DFT results

Crystal; Space group; Case; Functional; Electron band mass [m0]
Rb2CaMgSb2; P-4m2; on the lattice of Rb2CaMgBi2; DFT-PBEsol; 0.15
Ca9Co4O24Y3; P1, No. 1; -; r2SCAN+U; 9.20